Simulation summary

crystal; symmetry; theory; result
BaDyFe4O7; P1; r²SCAN+U; "M_tot (excl. 4f) 1 μB per formula unit; non-4f contribution to the magnetisation 0.065 T"
Pr3Mn4Sn4; Immm; r2SCAN; M_tot (excl. 4f) 0.00 μB per formula unit
SmCoGa2; Cmmm; r2SCAN; M_tot (excl. 4f) 0.00 μB per formula unit
Nd2NiO4; I4/mmm; r²SCAN+U; M_tot (excl. 4f) 0.00 μB per formula unit